Computed values

With r2SCAN, we obtain for Ba2MnO3 [C2/c] a mean atomic spin moment of manganese including its induced spin density of 4.82 μB.